{"compound": "Na₂AsS₃", "space_group": "C2/m", "method": "r²SCAN", "calculated VBM–CBM gap [eV]": 2.31}
{"compound": "SnNa₂GeBr₆", "space_group": "R3", "method": "HSE06", "calculated VBM–CBM gap [eV]": 2.36}
{"compound": "Cd₀.₇₄₃Hg₀.₂₅₇Te", "space_group": "F4̄3m", "system": "random solid solution", "method": "HSE06", "calculated VBM–CBM gap [eV]": 1.10}
{"compound": "C₁₃H₁₀BrF₃N₂O₂", "space_group": "P1̄", "method": "HSE06", "calculated VBM–CBM gap [eV]": 3.50}
{"compound": "Ga₄Sb₃As", "space_group": "P4̄3m", "method": "GW (G0W0 from HSE06)", "calculated VBM–CBM gap [eV]": 0.65, "lab value": "GaAs0.25Sb0.75 (alloy, F-43m): band gap 0.68 eV (polycrystal, 300 K, optical)"}
{"compound": "AlNa₃F₆", "space_group": "I4/mmm", "method": "HSE06", "calculated VBM–CBM gap [eV]": 7.37}
{"compound": "Al₂Cu₅Mg", "space_group": "I4₁/amd", "method": "r²SCAN", "calculated VBM–CBM gap [eV]": 0.00}
{"compound": "K₃CmO₃", "space_group": "Imma", "method": "HSE06", "calculated VBM–CBM gap [eV]": 1.92}
{"compound": "C₁₂H₁₀Cl₂N₄Zn", "space_group": "C2/c", "method": "r²SCAN+rVV10", "calculated VBM–CBM gap [eV]": 3.63}
{"compound": "Hf₂Se₄IBr₃", "space_group": "P1", "method": "rVV10", "calculated VBM–CBM gap [eV]": 0.98}
{"compound": "Y₄Sr₂BaO₉", "space_group": "R3", "method": "GW (G0W0 from r²SCAN)", "calculated VBM–CBM gap [eV]": 5.10}
{"compound": "C₁₂H₆CdF₂N₂O₄", "space_group": "C2/c", "method": "r²SCAN+rVV10", "calculated VBM–CBM gap [eV]": 3.44}